Simulation summary

* LaGaN (Cmcm): r2SCAN energy above the ground-state hull 76 meV per atom, cohesive energy (E_coh) 4.96 eV per atom, DOS at E_F 0.23 per eV per atom, band-structure Sommerfeld coefficient γ_band 1.59 mJ/(mol K²), crystallographic density D_x 6.75 g/cm³
* BaPd₂O₄ (I4₁/a): r2SCAN energy above the ground-state hull 76 meV per atom, cohesive energy (E_coh) 4.37 eV per atom, DOS at E_F 0.46 per eV per atom, band-structure Sommerfeld coefficient γ_band 7.56 mJ/(mol K²), crystallographic density D_x 6.73 g/cm³